Formula & Space group & Theory & Result \\
\hline
YRh2PtB & #123 & PET-OMat-S (machine-learned potential) & conventional cell volume 75.81 Å³; number of atoms in the cell 5; volume per atom 15.16 Å³ \\
LaAlZrO5 & #2 & r²SCAN & conventional cell volume (Z = 10) 936.8 Å³; volume per atom 11.71 Å³ \\